First-principles data

Within r2SCAN, Y4Ni6Al23 (C2/m) is found to have a nearest-neighbour bond length d(Ni–Al) of 2.32 angstrom, a d_NN(Al–Al) of 2.59 angstrom and a nearest-neighbour bond length d(Y–Al) of 3.03 angstrom.
Within PET-OMat-S+D3(BJ) (machine-learned potential), SbSeCl (P63mc) is found to have a formation energy per atom of -0.65 eV per atom.
Within r2SCAN, recoil-free γ-ray resonance absorption by neptunium-237 in NpCo2GeC (Cmcm) is found to have a δ(Np) relative to NpAl2 of 7 mm/s.
Within r²SCAN+rVV10, tetragonal IrO2 (110) with a tetragonal Mn2Au (001) overlayer is found to have an ideal work of separation of 4.05 J m⁻², a shortest distance across the interface of 2.02 angstrom and a work function difference (Mn2Au minus IrO2) of -2.24 eV.